Crystal  Symmetry  System  Method  Result
Am  P63/mmc  -  r²SCAN  minimum Am–Am interatomic distance 3.62 Å
BaSrCa4P4  C2/m  -  PBEsol  enthalpy of formation -1.1 eV per atom
Bi<sub>2</sub>Ir  P2<sub>1</sub>/c, monoclinic  -  HSE06 + spin-orbit coupling  Seebeck coefficient S of the undoped material in its most conductive direction at 300 K 60 uV/K; Seebeck coefficient S of the undoped material in its most conductive direction at 600 K 69 uV/K; Seebeck coefficient S of the undoped material in its most conductive direction at 900 K 42 uV/K; intrinsic S at T = 300 K along the principal axis with the second-largest σ -87 uV/K; intrinsic S at T = 600 K along the principal axis with the second-largest σ -52 uV/K; intrinsic S at T = 900 K along the principal axis with the second-largest σ -50 uV/K
Ir<sub>2</sub>V<sub>2</sub>Y  I4/mmm, tetragonal  -  r²SCAN  relative change in magnetic moment per unit volumetric strain, (dM/M)/(dV/V) 6.66; modulus of hydrostatic compression 172 GPa
NiNb2S4Se2  C2/m  +3.6% shear strain between [001] and [010]  rVV10  DOS within ~0.2 eV of E<sub>F</sub> 0.201 states/eV per atom; elastic strain energy 1.567 meV per atom; shearing stress 0.677 GPa
Ir<sub>7</sub>Ag  P4/mmm, tetragonal  (110) biaxial strain, ε<sub>∥</sub> = -1.5%, ε<sub>⊥</sub> = 0  r²SCAN  average nearest-neighbor distance ⟨d<sub>NN</sub>⟩ 2.661 Å; distance from iridium to the closest atom in its first coordination shell 2.630 Å; longest Ir–neighbour distance in the first coordination sphere 2.847 Å
Zr3S2Se4  C2/m  sheet, 2 layers  HSE06+D3(BJ)  conduction band minimum below the vacuum level 5.1 eV
V5AlC2  Immm  -  r²SCAN  ε″ (interband, 3 eV) 16; ε″ (interband, 5 eV) 10
Ba2ScSbO6  Fm-3m  at 600 K  r²SCAN  third- to second-order force ratio F<sub>3</sub>/F<sub>2</sub> in percent at classical thermal displacements 21; percentage contribution of four-phonon processes to the scattering of heat-carrying phonons 12; Wigner coherence term as a percentage of total κ<sub>L</sub> 10
WKO<sub>3</sub>  Pm-3m, cubic  -  r²SCAN+rVV10, harmonic  lowest zone-centre optical mode frequency calculated with r2SCAN (negative if imaginary) 198 1/cm; highest q = 0 phonon frequency from the analytic part of the r2SCAN dynamical matrix 618 1/cm; ω<sub>min</sub> at cell-doubling q-points (r2SCAN, negative if imaginary) 102 1/cm; frequency of the most unstable phonon mode from r2SCAN (negative, or 0 if all modes are stable) 0 1/cm; highest frequency in the r²SCAN phonon dispersion 840 1/cm; r2SCAN phonon frequency averaged over all modes 357 1/cm
Al2TiS4  Pnma  -  r²SCAN+rVV10  enthalpy of formation -1.3 eV per atom
double perovskite PtZnLa<sub>2</sub>O<sub>6</sub>  -  electron transport  r²SCAN + spin-orbit coupling  (PF/τ)_max (300 K) 14 ×10¹⁰ W/(m K² s); (PF/τ)_max (600 K) 34 ×10¹⁰ W/(m K² s); (PF/τ)_max (900 K) 49 ×10¹⁰ W/(m K² s)
Al<sub>4</sub>NiSr<sub>2</sub>Ge<sub>2</sub>  I4/mmm, tetragonal  -  r²SCAN  average Bader volume per Sr atom 20.4 Å³; average Bader volume per Ni atom 30.8 Å³; average Bader volume per Al atom 10.0 Å³; average Bader volume per Ge atom 36.8 Å³
Y5AlTe4  I4/m  -  r²SCAN+rVV10  ε<sub>1</sub> at 633 nm 3.2; imaginary part of the relative permittivity at 633 nm 8.6
BaAu2Al2  C2/m  at 0.5 GPa  PBEsol  DOS within ~0.2 eV of E<sub>F</sub> 0.648 states/eV per atom; ΔH relative to P4/nmm 69.24 meV per atom
Sr2CuGa  Amm2  -  r²SCAN  majority-minus-minority spin polarisation of the current 0.00 %; smallest principal plasma frequency 1.74 eV; maximum directional plasma frequency ω<sub>p</sub>,max 5.20 eV; product of bulk resistivity and electron mean free path 20.4 10⁻¹⁶ Ω m²; resistivity × electron MFP, best axis 10.2 10⁻¹⁶ Ω m²; resistivity–mean free path product along the least favorable axis 63.4 10⁻¹⁶ Ω m²